formula & symmetry & system & functional & remark & E_surf [J/m2] \\
\hline
Ga2Si2O7 & P2_1/c & (0 0 1) facet & r2SCAN & - & 0.94 \\
RhSn & P6/mmm & (10-10) facet & r2SCAN & - & 1.36 \\
NaSr3RuO6 & R-3c & (11-20) facet & r2SCAN & - & 1.01 \\
SrCaSi4 & P-3m1 & (11-20) facet, 3.9 Å film & PET-OMat-S (machine-learned potential) & doubtful & 0.76 \\
Ir4Si3As & Cmc2_1 & (1 1 0) facet & r2SCAN & - & 1.38 \\
Cs5Ge3 & P-4b2 & (1 0 0) facet & r2SCAN & - & 0.11 \\
LiAgC2 & P-6m2 & (11-20) surface, 3.8 Å film & LDA & doubtful: it includes the strain energy of another functional's geometry & 0.34 \\
KCuO2 & C2/m & (2 0 -1) facet & r2SCAN+U & - & 0.29 \\